We ran r2SCAN meta-GGA on Y$_2$Zn$_3$In$_3$ [Pmmm] and found that its bulk modulus is 68 GPa.
We ran r2SCAN meta-GGA on Fe$_5$GeB$_2$ [I4/mcm] and found that its volume is 10.3 Å³/atom.
When BaMgZnV$_2$O$_8$ [Iba2] is calculated with r2SCAN + spin-orbit coupling, the valence spin splitting is 0.00 meV and the conduction spin splitting is 0.00 meV.
When Ca$_4$HfPtO$_8$ [P2/m] (biaxially strained by -4.5% in the (010) plane) is calculated with r2SCAN meta-GGA, the median energy of the optical transitions is 8.273 eV, the energy relative to the unstrained cell is 49.10 meV/atom and the mean in-plane stress, positive in tension is -13.96 GPa.
When C$_4$H$_6$CoO$_6$ [P2$_1$/c] is calculated with r2SCAN+U+rVV10 and HSE06, the static permittivity is 4.2.
When LT-Li$_6$PS$_5$I is calculated with r2SCAN meta-GGA, the bulk modulus is 29 GPa.
We ran r2SCAN meta-GGA on LiGdPdSn [F-43m] and found that its shear modulus is 47.8 GPa, its Young's modulus is 121 GPa, its Poisson ratio is 0.27, its density is 8.39 g/cm³, its hydrostatic bulk modulus is 86.7 GPa and its universal anisotropy index is 0.39.
We ran r2SCAN+U+rVV10 on CsNiRhBr$_6$ [P312] and found that its energy above hull is 63 meV/atom and its density is 4.32 g/cm³.